compound, space group, theory, remark, result
ScRh2Ni, P4/mmm, BEEF-vdW, -, volume of the conventional unit cell (Z = 1) 58.38 Å³; volume per atom 14.60 Å³
MnFe2Pt2Ni, P4/mmm, SevenNet-0 (machine-learned potential), not the ground state, volume of the conventional unit cell 74.27 Å³; number of formula units Z 1
TlBiF4, P21/m, r2SCAN+rVV10, -, volume of the conventional unit cell (12 atoms) 190.4 Å³
Na3Al2As3, Cmcm, r2SCAN meta-GGA, -, volume of the conventional unit cell 747.8 Å³; number of atoms in the cell 32; volume per atom 23.37 Å³
YTiN2, R-3m, DFT-LDA, -, volume of the conventional unit cell (hexagonal axes) 134.8 Å³; number of atoms in the cell 12; volume per atom 11.23 Å³
CsRb3Pd2Te4, C2, PET-OMat-S (machine-learned potential), -, volume of the conventional unit cell 744.2 Å³; number of formula units Z 2
Hf2GeSiO8, I-4m2, GGA-PBE, -, volume of the conventional unit cell 275.8 Å³; number of formula units Z 2
Nb4Zn, Fmmm, r2SCAN meta-GGA, -, volume of the conventional unit cell (Z = 4) 345.9 Å³
ZrMoN2, P6_3/mmc, r2SCAN meta-GGA, -, volume of the conventional unit cell 87.20 Å³; number of atoms in the cell 8
Li2WO4, Fd-3m, r2SCAN meta-GGA, -, volume of the conventional unit cell 600.6 Å³; number of atoms in the cell 56
MgIn2Se4, I422, r2SCAN+D3(BJ), -, volume of the conventional unit cell (14 atoms) 360.7 Å³
TaMoS4, P-6m2, r2SCAN+D3(BJ)-ATM, -, volume of the conventional unit cell (6 atoms) 113.4 Å³; volume per atom 18.91 Å³
TiVSi4, Amm2, PET-OMat-S (machine-learned potential), -, volume of the conventional unit cell 164.8 Å³; number of formula units Z 2; volume per atom 13.73 Å³
Ta3Zr3GaBi2, P-62m, DFT-LDA, doubtful: the cell's symmetry or starting geometry may have kept it from a lower structure, volume of the conventional unit cell (9 atoms) 181.4 Å³
Cr2Cu2C, P4/mmm, PET-OMat-S (machine-learned potential), not the ground state, volume of the conventional unit cell 58.57 Å³; number of formula units Z 1
TaO(AsO4), Cc, r2SCAN meta-GGA, -, volume of the conventional unit cell (Z = 4) 380.2 Å³; volume per atom 13.58 Å³
TaTi3Si4, Pmmm, GGA-PBEsol, -, volume of the conventional unit cell (Z = 1) 115.8 Å³
YbBi2O4I, P4/mmm, r2SCAN meta-GGA, -, volume of the conventional unit cell (Z = 1) 147.9 Å³; volume per atom 18.49 Å³
Mo2S3Te, P3m1, DFT-LDA, -, volume of the conventional unit cell 111.2 Å³; number of formula units Z 1; volume per atom 18.54 Å³
BaMnPSb, I4/mmm, SevenNet-0 (machine-learned potential), -, volume of the conventional unit cell 411.2 Å³; number of formula units Z 4; volume per atom 25.70 Å³
BaCuScS3, Cmcm, r2SCAN+rVV10, -, volume of the conventional unit cell (24 atoms) 505.4 Å³
CoSBr, Pmmn, rVV10, -, volume of the conventional unit cell (Z = 2) 120.1 Å³
Zr4CN3, Pm-3m, PET-MAD-S 1.6 (machine-learned potential), -, volume of the conventional unit cell (Z = 1) 98.96 Å³
Ga3NAs2, Imm2, optB88-vdW, -, volume of the conventional unit cell (12 atoms) 233.7 Å³
CuAu-ordered GaAlN2, -, DFT-LDA, -, volume of the conventional unit cell 42.71 Å³; number of formula units Z 1
Mo2Tc2C3, P63/mmc, GGA-PBEsol, -, volume of the conventional unit cell (Z = 2) 148.1 Å³; volume per atom 10.58 Å³
Ba6IrAu2, Pnnm, r2SCAN meta-GGA, -, volume of the conventional unit cell 843.3 Å³; number of atoms in the cell 18; volume per atom 46.85 Å³
Na10Ba2O7, P-3m1, r2SCAN+rVV10, -, volume of the conventional unit cell (Z = 1) 289.6 Å³; volume per atom 15.24 Å³
Ti5TeS3, Cm, GGA-PBEsol, -, volume of the conventional unit cell (Z = 2) 303.5 Å³
GaAl2PAs2, Immm, SevenNet-l3i5 (machine-learned potential), -, volume of the conventional unit cell (Z = 2) 216.3 Å³
Fe3CoN4, P-43m, TM, -, volume of the conventional unit cell 74.59 Å³; number of atoms in the cell 8
Fe3Pt2PdNi6, Pmm2, EAM (force field), -, volume of the conventional unit cell (12 atoms) 141.4 Å³; volume per atom 11.78 Å³